According to r2SCAN+rVV10, Bi4Se2S (R-3m) has a shear modulus μ of 19.1 GPa, an E of 49.1 GPa, a ν of 0.28, a ρ of 8.13 g/cm3, a K of 34.3 GPa and a universal anisotropy factor AU of 2.3. In experiments on Bi4Se2S (R-3m), the density is 8.28 g/cm³ (laitakarite).

According to r2SCAN, orthorhombic Sr3Rh2Zn2 (Pbcm) has an electronic DOS at the Fermi energy of 0.44 per eV per atom.

At the r2SCAN level, MgAg5 (C2/m) shows a CIE 1976 lightness of 97, an a* coordinate in CIELAB color space of -4, a b* value of 12 and a chroma C* of 13.

At the PBEsol level, rhombohedral Ca2Zn3O5 (R3m) (remark: without LO-TO splitting) shows a highest Γ-point phonon frequency of 611 cm-1.

At the PET-OMAD-S (machine-learned potential) level, neutral Ag_Sn (5-fold site) in tetragonal Ba2Ag4Sn3Bi (P-4m2) (30-atom cell, from the pure elements) shows a ΔEf of 1.0 eV.

At the r2SCAN level, YTaO4 (P-4m2) (at 7.5 GPa) (remark: doubtful) shows an electron effective mass m* of 0.91 m0.

At the r2SCAN level, hexagonal Nd3CuSiS7 (P6_3) (remark: signs depend on the cell's orientation) shows an electrooptic constant r33 of -1.17 pm/V, an electrooptic constant r13 of 0.26 pm/V, an electrooptic constant r51 of -0.04 pm/V and an electrooptic constant r41 of 0.03 pm/V.

According to r2SCAN+rVV10, rhombohedral Dy4HgSe2 (R-3m) has a formation energy of -1.3 eV atom⁻¹.

At the MACE-MPA-0 (machine-learned potential) level, monoclinic PbHgTe2 (C2/m) shows a bulk modulus B of 36 GPa.

According to r2SCAN+U, the tetragonal K6Co2O5 (111) surface (P4_2/mnm) (K-terminated, with K and 2 K beneath, from the bulk band edges) has a surface electron affinity of 0.0 eV.

According to r2SCAN, monoclinic Pd7Bi2Se2 (C2/m) has a Pd 4d orbital occupancy per atom of 9.3, an occupied Pd 4d band center relative to the Fermi level of -2.93 eV, a Bi 6s orbital occupancy per atom of 1.8, an occupied Bi 6s band center relative to the Fermi level of -11.28 eV, a Bi 6p orbital occupancy per atom of 2.9 and an occupied Bi 6p band center relative to the Fermi level of -3.65 eV.

At the r2SCAN+rVV10 level, monoclinic Ba2NiAs2 (C2/m) (remark: metallic, and in good metals electrons carry most of the heat) shows a ratio of bulk modulus to shear modulus of 1.76, a longitudinal acoustic velocity of 3.89 km s⁻¹, a shear wave velocity of 2.21 km s⁻¹, a Debye sound velocity vD of 2.46 km s⁻¹, a Debye temperature θD of 244 K and an amorphous limit of the lattice thermal conductivity of 0.51 W/(m·K).